First-principles data

Formula  Space group  Theory  Result
In3Ga3Sb5P  P31m  PET-OMat-S+D3(BJ) (machine-learned potential)  unit cell volume 361.9 Å³; number of atoms in the cell 12; volume per atom 30.16 Å³
B6N3Sb2P  P31m, trigonal  r2SCAN+SOC  unit cell volume 130.1 Å³; number of formula units Z 1; volume per atom 10.85 Å³
BeSiSb2  Amm2, orthorhombic  SevenNet-l3i5 (machine-learned potential)  unit cell volume (32 atoms) 792.2 Å³
SrLa2NiTe5  P1, triclinic  r²SCAN  unit cell volume 564.3 Å³; number of atoms in the cell 18
YScW4  F-43m  r²SCAN  unit cell volume (Z = 4) 459.8 Å³; volume per atom 19.16 Å³
YMn6Sn5Ge  P-6m2, hexagonal  GGA-PBE  unit cell volume 224.8 Å³; number of atoms in the cell 13
Fe7Pd  I4/mmm  GGA-PBEsol  unit cell volume (16 atoms) 187.6 Å³; volume per atom 11.73 Å³
W2TaAl3  Cmmm, orthorhombic  HSE  unit cell volume (12 atoms) 187.1 Å³; volume per atom 15.59 Å³
Pb2BiNbO6  Pmm2, orthorhombic  rev-vdW-DF2  unit cell volume (10 atoms) 169.8 Å³
CdMg3S3Se  Pmm2, orthorhombic  PBEsol+D3(BJ)-ATM  unit cell volume 186.5 Å³; number of formula units Z 1
SnTi2SSe5  P3m1, trigonal  r2SCAN+rVV10  unit cell volume 208.5 Å³; number of formula units Z 1
La4AgHgCu2Sb8  I-42m, tetragonal  PET-MAD-S 1.6 (machine-learned potential)  unit cell volume 836.7 Å³; number of atoms in the cell 32; volume per atom 26.15 Å³
LaGaO3  Imma  GGA-PBEsol  unit cell volume (20 atoms) 233.8 Å³; volume per atom 11.69 Å³
Co3NiAs12  R-3, rhombohedral  r²SCAN  unit cell volume (hexagonal axes, Z = 3) 837.6 Å³
B2 ScAl  Pm-3m  GGA-PBEsol  unit cell volume (Z = 1) 37.41 Å³
Ba3HfSnPbO9  P3m1, trigonal  r²SCAN  unit cell volume 221.6 Å³; number of formula units Z 1
HfZr2N4  Cmcm, orthorhombic  r2SCANh  unit cell volume 338.8 Å³; number of atoms in the cell 28
RbClF2  R-3m  GGA-PBEsol  unit cell volume (hexagonal axes, 12 atoms) 309.3 Å³
ScGaN2  P4/mmm, tetragonal  GGA-PBE  unit cell volume 43.32 Å³; number of formula units Z 1
Cs3Au3SbP  R3m, rhombohedral  r²SCAN  unit cell volume (hexagonal axes) 853.0 Å³; number of atoms in the cell 24
Lu2In3Ga3N8  P3m1, trigonal  Hartree-Fock  unit cell volume 232.7 Å³; number of formula units Z 1; volume per atom 14.54 Å³
fluorite-type SrCl2  -  GGA-PBE  unit cell volume 347.5 Å³; number of formula units Z 4; volume per atom 28.96 Å³
CsPd2Hg3  P6/mmm, hexagonal  GGA-PBEsol  unit cell volume (6 atoms) 148.6 Å³
rock-salt TaC  Fm-3m  DFT-LDA  unit cell volume 86.01 Å³; number of atoms in the cell 8; volume per atom 10.75 Å³